Computed values

We ran LAK on SbIn in #221 (fixed RhIn cell) and found that its mean Fermi velocity ⟨vF⟩ is 17.69 10⁵ m/s.
When Ce3O2N2Te in P-4m2 is calculated with r²SCAN, the formation energy is -2.5 eV per atom.
When NbWGeSi3 in #99 is calculated with r²SCAN, the electronic DOS in a window of about ±0.2 eV centered on the Fermi energy is 0.225 states/eV per atom, the modulus of rigidity (Hill average) is 164.7 GPa, the E_Hill is 385.7 GPa, the second-order elastic constant C11 is 331.2 GPa, the second-order elastic constant C12 is 135.6 GPa and the second-order elastic constant C13 is 96.58 GPa.
We ran r2SCAN, of the electrons alone on Ra2LaI2Br5 in P21/m and found that its optical anisotropy Δn is 0.084 and its RI is 1.974.
We ran r2SCAN, of the electrons alone, at long wavelengths on BeZn3Se4 in #215 and found that its optical anisotropy Δn is 0.000 and its RI is 2.484.
We ran PBE+D3(BJ) on the (100) facet of Zn5S2Se2Te in #119 (4.0 Å thick film) and found that its surface electron affinity χ is 3.4 eV.
We ran HSE06@PBE on the (001) facet of B1 BaO (5.5 Å thick film) and found that its surface ionization potential is 4.1 eV. Measurements on BaO (Fm-3m) find a surface ionisation energy of 5 eV (photoemission threshold).
When SrLaCuMnO6 in Cm is calculated with r²SCAN, the calculated direct gap Eg^dir is 0.86 eV.
We ran r²SCAN on KMnOF2 in I4/mcm and found that its current spin polarization along the optimal direction is 0.0 %, its maximum altermagnetic splitting ΔE_max is 0.00 eV, its average altermagnetic spin splitting is 0.000 eV and its energy of the lowest non-altermagnetic order relative to the lowest altermagnetic order is -32.9 meV per magnetic atom.
When hexagonal TiB2 (ε_[1-100] = +2.4%, uniaxial) is calculated with PBE (remark: without LO-TO splitting), the highest Γ-point phonon frequency is 859 cm^-1.
We ran PBEsol on rock-salt ZrC in #225 (+2.25% equibiaxial strain in (001)) and found that its ρ(300 K) is 19 μΩ·cm. In the lab, unstrained ZrC (cubic (A1), Fm-3m) shows a resistivity of 42 μΩ cm.
When Rh2MnTi3Si3 in #38 is calculated with r²SCAN, the cell volume per atom is 14 A^3/atom.